First-principles data

At the DFT (r2SCAN) level, a (100)-oriented Ba₁₄Li₅Na₁₁N₆ surface [F4̄3m] (terminated by 2 Na over 2 Li) shows a work function of 2.63 eV.

According to DFT (r2SCAN), the (001) surface of ZrGa2 [Cmmm] (ending in half a plane of Ga over Zr2Ga) has a work function of 4.12 eV.

According to r2SCAN+U, the (001) surface of Ti4CO5 [C2/m] (ending in O over Ti) has a work function of 3.12 eV.

According to DFT (r2SCAN), a (100)-oriented NiSi₃P₃ surface [P2₁] (terminated by a half layer of Si over SiP) has a work function of 5.28 eV.

According to DFT (r2SCAN), a (111)-oriented B2 zirconium cobalt surface (terminated by Co over Zr) has a work function of 3.72 eV.

According to DFT (r2SCAN), a (201)-oriented pyrite copper disulfide surface has a work function of 5.36 eV.

According to hybrid DFT (HSE06), a (110)-oriented Pd₃Ti₅ surface [P4/mmm] (film thickness 10.2 Å) has a work function of 4.07 eV.

According to DFT (r2SCAN), a (001)-oriented Ti₂ZrScAs₂ surface [I4mm] (terminated by Sc over As) has a work function of 2.42 eV.

According to DFT (r2SCAN), a (101)-oriented Al₃Fe₂ surface [I4/mmm] (terminated by a half layer of Al over Fe) has a work function of 4.21 eV.

According to r2SCAN+SOC, a (110)-oriented ZnRh₃W₂ surface [P4/mmm] (film thickness 3.9 Å) has a work function of 4.68 eV.

According to DFT (r2SCAN), the (100) surface of MgTiZn [P4/nmm] (7.9 Å film) has a work function of 3.50 eV.

According to DFT (r2SCAN), the (10-11) surface of Ti3O2 [R-3c] has a work function of 2.87 eV.

According to DFT (r2SCAN), the (010) surface of FeSi [C2/m] has a work function of 4.97 eV.

According to DFT (r2SCAN), a (011)-oriented CoLuC₂ surface [Amm2] (terminated by Lu over C) has a work function of 1.93 eV.

At the mBEEF level, a (0001) film of FeMn₃ (~12 Å thick ({0001} of the parent hexagonal lattice)) shows a work function of 4.94 eV.

At the DFT (PBEsol) level, the (100) surface of Sr2CuOsO6 [I4/m] (8.0 Å film) (remark: doubtful: the cell isn't fully relaxed) shows a work function of 4.69 eV.

According to DFT (r2SCAN), the (01-12) surface of Ba8Bi10O27 [R-3] (ending in 2 O over BaBi) has a work function of 3.81 eV.

At the DFT (r2SCAN) level, a (301)-oriented Rh₈V surface [I4/mmm] shows a work function of 5.01 eV.

According to DFT (r2SCAN), a (112)-oriented TiAl3-type InPd₃ surface [I4/mmm] (terminated by InPd3 over InPd3) has a work function of 4.76 eV.

At the r2SCAN+SOC level, a (110)-oriented Au₄HfMg₃ surface [P4/mmm] (film thickness 9.1 Å) shows a work function of 4.09 eV.

At the DFT (r2SCAN) level, the (100) surface of Zr5O2 [C2/c] shows a work function of 3.31 eV.

According to DFT (r2SCAN), a (001)-oriented ZnRhZr surface [Cmcm] (terminated by Zn over ZrRh) has a work function of 4.23 eV.

At the DFT (r2SCAN) level, the (001) surface of Er3Ni6Sn5 [Immm] (no spin) shows a work function of 3.71 eV.

At the DFT (r2SCAN) level, a (112)-oriented RuMnCa₂O₆ surface [P2₁/c] shows a work function of 5.01 eV.